| formula | symmetry | theory | relative contribution of phonon coherences to the lattice thermal conductivity at 300 K (BTE, r2SCAN+U) [%] | κ_lat anisotropy (most conductive over least conductive direction) at T = 300 K calculated with r2SCAN+U | lattice thermal conductivity along the least conductive direction at 300 K (r2SCAN+U) [W/(m·K)] | mean fractional phonon linewidth ⟨Γ/ω⟩ at T = 300 K from r²SCAN+U [%] | r2SCAN+U BTE lattice thermal conductivity κ_lat at 300 K, averaged over x, y and z [W/(m·K)] |
|---|---|---|---|---|---|---|---|
| ilmenite-type SnZnO3 | R-3 | Boltzmann equation in r2SCAN+U | 5.00 | 1.28 | 5.91 | 2.3 | 7.01 |